At the r2SCAN+rVV10 level, C₁₂H₂₂ClNO₄ (space group P2₁, no. 4) shows an occupation n_2p per N atom of 3.4, an occupied N 2p band center relative to the valence band maximum of -7.03 eV, an occupation n_3p per Cl atom of 5.7 and an occupied Cl 3p band center relative to the valence band maximum of -0.89 eV.
According to r2SCAN, the (112̄0) CaCu5-type lanthanum pentanickel surface has a specific surface energy of 1.90 J/m^2.
According to r2SCAN+rVV10, Ba₂BiTe₄ (space group C2/m, no. 12) has a V_zz(Ba) of -4.28 ×10²¹ V/m², an EFG asymmetry (Ba) of 0.09, a Ba quadrupolar coupling constant C_Q (absolute value) of 24.4 MHz, a highest pure quadrupole resonance frequency of barium of 12.2 MHz, a V_zz(Bi) of -15.7 ×10²¹ V/m² and an EFG asymmetry (Bi) of 0.35.
According to LDA, SbS₂ (space group C2/m, no. 12) (-1% biaxial strain in the (001) plane) has a ΔE vs. the undeformed cell of 1.281 meV atom⁻¹ and an average in-plane stress (σ_xx + σ_yy)/2 (tensile > 0) of -0.956 GPa.
According to r2SCAN, Fe₆CoRh (space group P4/mmm, no. 123) has a density of states at the Fermi level of 0.32 per eV per atom.
According to r2SCAN, Gd₃ScN (space group Pm3̄m, no. 221) has an atomic volume of 24.7 Å³/atom.
At the r2SCAN on a learned potential's paths level, O migration by the vacancy mechanism in Ba2DyCu3O7 (space group Pmmm) (path: the easiest that leads in all three directions) shows a 3D migration barrier of 2.07 eV.
According to r2SCAN, HfZr₂Sn (space group P4/mmm, no. 123) has a Zr quadrupolar coupling constant C_Q (absolute value) of 29.5 MHz, a highest pure quadrupole resonance frequency of zirconium of 8.75 MHz, a V_zz(Sn) of -1.66 ×10²¹ V/m² and an EFG asymmetry (Sn) of 0.00.
According to r2SCAN, MnPd3Cu3 (space group P63/m) has an atomic volume of 13.5 Å³/atom.
According to HSE06, PbGa₂O₄ (space group Ama2, no. 40) has an optical permittivity ε_opt of 3.66, an optical refractive index of 1.91, a Δn of 0.036, a sub-gap reflectivity R of 0.098 and an α_e of 11.9 Å³ per formula unit.
At the r2SCAN+U level, RbNa2CrF6 (space group P21/c) shows a Curie temperature of 0.37 K, a T_MFA of 0.50 K, a Θ_CW of 0.50 K, a total magnon bandwidth W_mag of 0.14 meV, a magnon stiffness constant D of 0.44 meV Å² and an exchange stiffness of 0.00 pJ/m.
At the r2SCAN level, Sc₂ZrO₅ (space group P1̄, no. 2) shows a theoretical smallest direct gap of 4.30 eV.
At the r2SCAN+rVV10 level, C₁₁H₁₇NO₂ (space group P2₁, no. 4) shows an n-type DOS effective mass of 3.2 m_e, an effective density of states at the conduction band edge at 300 K of 1.4e+20 per cm³, a splitting between the lowest and second-lowest conduction bands of 0.11 eV, a valence-band hole effective mass of 5.4 m_e, an effective hole mass for density of states calculations of 5.7 m_e and a N_v at 300 K of 3.4e+20 per cm³.
At the r2SCAN level, La on Sn's site in amorphous ZnSnO3 (mean over sites, Fermi level at the valence band's top, against double hcp La and grey Sn) (remark: the same calculation in HSE06 failed its lab check; a learned potential made the glass) shows an E_form for charge state 0 of -2.94 eV and an E_form for charge state -1 of -2.76 eV.
According to HSE06, Ta₂NbMo₃ (space group R3̄m, no. 166) has a theoretical band gap of 0.00 eV.
At the r2SCAN level, amorphous Hf73Lu27 oxide (remark: a learned potential made the glass) shows a static dielectric constant of 17.571.
According to LDA, W2AuAl (space group I4/mmm) has a ΔE_f of 0.13 eV atom⁻¹.
At the r2SCAN level, PmTb₄N₅ (space group I4/m, no. 87) shows a shortest Tb–N bond length of 2.44 angstrom and a shortest Pm–N bond length of 2.48 angstrom.
At the r2SCAN+rVV10 level, C2/m Ga2O3(100) on P-1 Nb2Se9(010) shows an ideal work of separation (W_sep) of 0.325 J/m^2, a minimum atom–atom distance between film and substrate of 2.55 angstrom and an interface dipole Δ of 0.471 eV.
According to r2SCAN, Hf₃Cu₆Ga₅ (space group Immm, no. 71) has a dip position in the reflection spectrum of 400 nm and a dip reflectance of 41 %.
According to HSE06, S on As's site next to a vacancy of Ga in CuAu-I ordered InGaAs2 (space group P-4m2) (an ordered alloy) has an ε(2-/-) − E_v of 0.36 eV and an E_c − ε(2-/-) of 0.27 eV.
At the r2SCAN level, Rb₂CuAuH₆ (space group I4/mmm, no. 139) shows a Cu quadrupolar coupling constant C_Q (absolute value) of 82.0 MHz and a highest pure quadrupole resonance frequency of copper of 41.0 MHz.
At the r2SCAN+rVV10 shifted to the HSE06 gap level, BaCaTe2 (space group R3m) shows a refractive index n (λ → ∞) of 2.40, an optical permittivity ε_opt of 5.74, a refractive index at a wavelength of 589 nm of 2.59, a birefringence in the long-wavelength limit of 0.094, a birefringence (λ = 589 nm) of 0.147 and a photon energy at which the direct absorption coefficient reaches 1 μm⁻¹ of 2.83 eV.
According to r2SCAN, Y₂Pt₃Si (space group Pmc2₁, no. 26) has a ΔE_f of -1.22 eV atom⁻¹.